Computed values

r²SCAN predicts that TeSeO4 (#9) has a n_c of 1.853, a refractive index for polarisation parallel to the b-axis of 2.084 and a refractive index n for polarisation along θ = 56° from z, φ = 0° from x of 2.289.

r2SCAN+rVV10 shifted to the HSE06 gap predicts that Na4SiSe4 (Pnma) has a n (E ∥ a, λ = 589 nm) of 2.17, a b-axis refractive index at 589 nm of 2.16 and a real part of the refractive index for E ∥ c at 589 nm of 2.17.

r²SCAN predicts that Ba2Au3In4Sb (#115) has a volume of 27.4 Å^3/atom.

r2SCAN+U gives FeScIrO6 (#163) a V_zz(Fe) of 0.66 ×10²¹ V/m², a quadrupole asymmetry parameter for iron of 0.00, a V_zz(Sc) of 1.26 ×10²¹ V/m², a quadrupole asymmetry parameter for scandium of 0.00, a magnitude of C_Q(Sc) of 6.70 MHz and a highest NQR transition frequency for Sc of 1.43 MHz.

r2SCAN + spin-orbit coupling gives Bi3In3S8 (#166) (remark: The undoped crystal's own electrons and holes change the coefficient by 10 μV/K or more up to 10²¹ per cm³ at 300 K, up to 10²¹ at 600 K and up to 10²¹ at 900 K, and the second set's often at heavier doping and lower temperature too. Those values, of which some even have their sign reversed, hang on the overlap, and on giving electrons and holes the same relaxation time. r2SCAN can close a real gap. HSE06 gives these bands no gap) an undoped electrical conductivity over relaxation time at 300 K of 160 ×10¹⁸ per Ω m s, an undoped electrical conductivity over relaxation time at 600 K of 160 ×10¹⁸ per Ω m s and an undoped electrical conductivity over relaxation time at 900 K of 150 ×10¹⁸ per Ω m s.

r²SCAN gives the 119Sn Mössbauer resonance in Ba3InAlSn2 (#44) an average isomer shift relative to CaSnO3 or SnO2 of 1.91 mm/s.

HSE gives Tl3Pu2VS6 (#12) a computed smallest direct band-gap energy E_g,dir of 1.33 eV.

optPBE-vdW gives a CeCoGe3(100) slab (#107) (10.6 Å slab) (remark: doubtful: it includes the strain energy of another functional's geometry) a surface energy of 1.06 J m-2.

TASK predicts that Ge (P43212) (-1.5% biaxial strain in the (100) plane) has an E_onset (α = 10 μm⁻¹) of 1.749 eV, an optical reflectivity at a wavelength of 589 nm of 53.16 %, an index of refraction at 589 nm of 6.039, a 589 nm extinction coefficient of 1.425, an index of refraction at 193 nm of 1.040 and a 193 nm extinction coefficient of 2.693. In the lab, unstrained Ge (Fd-3m) shows a refractive index of 4 (rounded).

r²SCAN gives Cr2P3 (#12) a G of 84.1 GPa, a Young's modulus (Y) of 195 GPa, a lateral contraction ratio ν of 0.16, a crystal density of 4.49 g/cm³, a B of 95.5 GPa and a universal anisotropy index (5G_V/G_R + K_V/K_R − 6) of 0.73.

r2SCAN+rVV10 with HSE06 band edges predicts that R-3m KHoS2(0001) on top of Pnma BaCl2(001) (remark: 4f levels left out) has an E_v(KHoS2) - E_v(BaCl2) of 3.00 eV and an E_c(KHoS2) - E_c(BaCl2) of -0.07 eV.

r²SCAN predicts that Na2RhF6 (#136) has a ⟨q_Bader⟩(Na) of 0.91 e, a ⟨q_Bader⟩(Rh) of 2.04 e and a ⟨q_Bader⟩(F) of -0.64 e.